| Crystal | Symmetry | Method | Energy offset between the first and second valence bands [eV] |
|---|---|---|---|
| YVO4 (yttrium orthovanadate) | Cmcm | DFT (r2SCAN) | 0.00 |
| TlBiS2 (thallium bismuth sulfide) | R-3m | r2SCAN+rVV10 | 1.68 |
| KCON5 | P2_1/c | DFT (r2SCAN) | 0.00 |
| KLiMgS2 | I-4m2 | DFT (r2SCAN) | 0.25 |
| K2CdBr4 | P2_1 | r2SCAN+rVV10 | 0.00 |
| Na3In3TeS8 | R-3m | DFT (r2SCAN) | 0.81 |
| Sr2InSbO6 | C2/m | DFT (r2SCAN) | 0.13 |
| CaTaF7 (calcium heptafluorotantalate) | P2_1/m | DFT (r2SCAN) | 0.07 |
| VNCl4 | P-1 | r2SCAN+U+rVV10 | 0.06 |
| C12H16BN6NaS3 | P-1 | r2SCAN+rVV10 | 0.18 |
| In3HfF9 | Cc | DFT (r2SCAN) | 0.00 |
| NaZnScCl6 | P-31c | r2SCAN+rVV10 | 0.00 |
| CaAl2S4 (calcium thioaluminate) | Pnma | DFT (r2SCAN) | 0.06 |
| Na3SbO3 | I-43m | DFT (r2SCAN) | 0.00 |
| Li2TaNbO6 | P4mm | DFT (r2SCAN) | 0.00 |
| Rb4DyHo3Se8 | R-3m | r2SCAN+rVV10 | 0.00 |
| In2Se3 (indium(III) selenide) | P-3m1 | r2SCAN+rVV10 | 0.15 |
| tetragonal BaCu2S2 | - | DFT (r2SCAN) | 0.00 |
| Ca3Te2S | P-3m1 | r2SCAN+rVV10 | 0.00 |
| MgCdZn2Te4 | I-42m | r2SCAN+rVV10 | 0.00 |
| SrBi2Te4 | R-3m | r2SCAN+rVV10 | 0.59 |
| Cu2TeSe3 | Cc | DFT (r2SCAN) | 0.00 |
| KCuI2Br6 | P-1 | r2SCAN+rVV10 | 0.06 |
| FrGeCl3 | R3m | r2SCAN+rVV10 | 2.45 |